First-principles data

At the r²SCAN level, LaPtGe3 [I4mm] shows an energy above hull of 11 meV/atom, a cohesive energy of 5.05 eV/atom, a states at Fermi level of 0.25 per eV per atom, an unenhanced Sommerfeld coefficient of 2.95 mJ/(mol K²), a density of 9.03 g/cm³ and a formation energy with spin-orbit coupling of -0.791 eV/atom.

At the r²SCAN level, TaPd<sub>2</sub>Pt<sub>5</sub> [I4/mmm, tetragonal] shows an energy above hull of 0.0 meV/atom, a cohesive energy of 6.03 eV/atom, a states at Fermi level of 0.91 per eV per atom, an unenhanced Sommerfeld coefficient of 17.20 mJ/(mol K²), a density of 18.45 g/cm³ and a formation energy with spin-orbit coupling of -0.443 eV/atom.